Computed values

r²SCAN run on SrCuP (space group P63/mmc) finished: plasma energy = 0.66 eV, rms Fermi velocity ⟨v_F²⟩^(1/2) = 2.65 ×10⁵ m/s, ρ·λ = 343 ×10⁻¹⁶ Ω m², lowest Drude plasma frequency = 0.34 eV, largest principal value of ωp = 0.77 eV, resistivity–mean free path product along the best axis = 264 ×10⁻¹⁶ Ω m²
r2SCAN with HSE06 band edges run on Hf3Ni4Bi4 (space group I-42m, #121), hafnium vacancy defect (VHf), crystallographic site 4d, (x, y, z) = (0, 0.5, 0.25) (remark: further charges may be stable) finished: (-/3-) CTL above the VBM = 0.33 eV, (-/3-) CTL below the CBM = 0.23 eV, (3-/4-) CTL above the VBM = 0.48 eV, (3-/4-) CTL below the CBM = 0.08 eV
r2SCAN+rVV10 run on K3VTe2Se2 (space group Fmm2, #42) finished: energy above the convex hull = 50 meV atom⁻¹, cohesive energy per atom = 3.32 eV per atom, D_calc = 3.56 g/cm³, heat of formation with spin-orbit effects included = -1.051 eV per atom
LDA run on Ti2Mo2C3 (space group C2/m, #12) finished: theoretical E_gap = 0.00 eV
HSE06+D3 run on BS (space group R3m) finished: theoretical minimum direct band gap = 4.16 eV, D_calc = 2.71 g/cm³, energy relative to competing phases = 7 meV atom⁻¹
r²SCAN run on YCuPb (space group P63mc, #186) finished: theoretical energy gap including spin-orbit interaction = 0.00 eV
PET-OMAD-S (machine-learned potential) run on alpha-Li2O, +1.6% uniaxial deformation along [110] finished: direction-averaged lattice contribution to the thermal conductivity at 300 K = 17.14 W/m·K, mean κ_lat of the monoisotopic crystal at T = 300 K = 17.58 W/m·K
r²SCAN run on TiZn2Ga (space group P4/mmm) finished: B0 = 118 GPa
r²SCAN run on Li4RuH6 (space group R-3c, #167) finished: single-axis rms displacement u_rms (Li, 0 K) = 0.098 angstrom, single-axis rms displacement u_rms (Ru, 0 K) = 0.038 angstrom, single-axis rms displacement u_rms (H, 0 K) = 0.145 angstrom
GGA-PBEsol run on Pd3AuInSn (space group P3m1, #156) finished: softest optical mode frequency at q = 0 (negative if unstable) = 53.64 cm-1
OFR2 run on Sr2CN2ClBr (space group Cm, #8) finished: CBM effective mass = 0.46 m0
r²SCAN run on Ir2InGe (space group P4/mmm, #123) finished: formation energy per atom = -0.12 eV per atom
r2SCAN+U run on LaV(PO4)2 (space group C2/m) finished: energy above the convex hull = 44 meV atom⁻¹, D_calc = 4.09 g/cm³
r²SCAN run on Zr2Fe3Al (space group P63/mmc, #194) finished: shear modulus G = 81 GPa, Young's modulus E = 201 GPa
GGA-PBEsol run on ScCuOS (space group R-3m, #166) finished: atomic volume = 13.3 Å³ per atom
r²SCAN run on Y2Ag7Al3 (space group P2/m) finished: L* value = 76, color coordinate a* = 6, CIELAB b* = 9, CIE 1976 a,b chroma = 10
r2SCAN with spin–orbit coupling run on AgMg2AlS4 (space group I-42m), electrons finished: largest ratio of power factor to scattering time at 300 K = 2.1 ×10¹⁰ W/(m K² s), largest ratio of power factor to scattering time at 600 K = 6.3 ×10¹⁰ W/(m K² s), largest ratio of power factor to scattering time at 900 K = 15 ×10¹⁰ W/(m K² s)
HSE06 with spin–orbit coupling run on La4N2Te2S (space group C2/m, #12) finished: electrical conductivity per relaxation time σ/τ of the undoped material in its most conductive direction at 600 K = 0.00019 ×10¹⁸ per Ω m s, electrical conductivity per relaxation time σ/τ of the undoped material in its most conductive direction at 900 K = 0.014 ×10¹⁸ per Ω m s, second-largest principal value of intrinsic σ/τ at 600 K = 0.00017 ×10¹⁸ per Ω m s, second-largest principal value of intrinsic σ/τ at 900 K = 0.0095 ×10¹⁸ per Ω m s, undoped electrical conductivity over relaxation time along the third principal axis at 600 K = 9.6e-05 ×10¹⁸ per Ω m s, undoped electrical conductivity over relaxation time along the third principal axis at 900 K = 0.0052 ×10¹⁸ per Ω m s
r2SCAN+rVV10 run on Ta5Se8 (space group P63/mmc, #194) finished: D_calc = 9.49 g/cm³, energy relative to competing phases = -14 meV atom⁻¹, cohesive energy per atom = 5.78 eV per atom, DOS(EF) = 0.32 per eV per atom
HSE06 with spin–orbit coupling run on Ge5Te4Se (space group C2/m, #12), p-type carriers finished: Seebeck coefficient α for a doping density of 1e+20/cm³ at 300 K = 76 μV K⁻¹
r²SCAN run on bixbyite In2O3 (space group Ia-3, #206), carbon–titanium defect pair (CO–TiIn) (remark: C_O–Ti_In(+7) has rearranged away from the named sites; the host may rearrange around C_O–Ti_In(+7); C_O–Ti_In(+7) may not be converged; C_O(+6) may not be converged) finished: association energy (energy cost of separating the pair) for C_O⁶⁺ + Ti_In⁺ -> (C_O–Ti_In)⁷⁺ = -0.87 eV
HSE06 run on Ra2NbMoO6 (space group Fm-3m, #225) finished: theoretical minimum direct band gap = 1.85 eV
r²SCAN run on SrLa3Rh (space group P63/mmc, #194) finished: Sr atomic magnetic moment μ(Sr) = 0.10 μB, La atomic magnetic moment μ(La) = 0.07 μB, Rh atomic magnetic moment μ(Rh) = 0.04 μB
r²SCAN run on Sc2Zn4Al3 (space group Cmce, #64) finished: ε2 at 0.5 eV excluding the intraband (Drude) term = 97, ε2 at 0.75 eV excluding the intraband (Drude) term = 50, ε2 at 1 eV excluding the intraband (Drude) term = 41, ε2 at 1.25 eV excluding the intraband (Drude) term = 33, ε2 at 1.5 eV excluding the intraband (Drude) term = 25, ε2 at 2 eV excluding the intraband (Drude) term = 23
optB88-vdW run on AuPbSb (space group F-43m) finished: B0 = 61 GPa
HSE06 run on NaZnAs (space group P-6m2, #187) finished: D_calc = 3.930 g/cm³, mean nearest-neighbor separation = 2.710 angstrom, unit-cell parameter a = 4.159 angstrom, c-axis length = 4.606 angstrom, mean distance d_avg of the 3 nearest atoms from the Zn site = 2.401 angstrom
r²SCAN run on Lu3Os4Si13 (space group Pm-3n) finished: mean Lu Bader volume = 14.2 Å3, mean Os Bader volume = 22.3 Å3, mean Si Bader volume = 15.3 Å3
r2SCAN with spin–orbit coupling run on MgHfPd2Bi2 (space group I-42d, #122), p-type carriers (remark: The undoped crystal's own electrons and holes change the coefficient by 10 μV/K or more up to 10¹⁹ per cm³ at 300 K, up to 10²⁰ at 600 K and up to 10²⁰ at 900 K, and the second set's often at heavier doping and lower temperature too. Those values hang on the overlap, and on giving electrons and holes the same relaxation time. HSE06 gives these bands no gap) finished: Seebeck coefficient α for a doping density of 1e+18/cm³ at 300 K = 40 μV K⁻¹, Seebeck coefficient α for a doping density of 1e+19/cm³ at 300 K = 69 μV K⁻¹, Seebeck coefficient α for a doping density of 1e+20/cm³ at 300 K = 86 μV K⁻¹, Seebeck coefficient α for a doping density of 1e+21/cm³ at 300 K = 33 μV K⁻¹
r²SCAN run on Ta5Mn (space group C2/m, #12) finished: average net Bader charge per Ta atom = 0.14 e, average net Bader charge per Mn atom = -0.68 e
r²SCAN run on Ca2YIn2 (space group Pnma, #62) finished: D(EF) = 0.55 per eV per atom
r²SCAN run on Ti2CrPtN (space group P4/mmm, #123) finished: B0 = 206 GPa
PET-OMat-S (machine-learned potential) run on HfZr2 (space group P6/mmm, #191) finished: softest optical mode frequency at q = 0 (negative if unstable) = 85.33 cm-1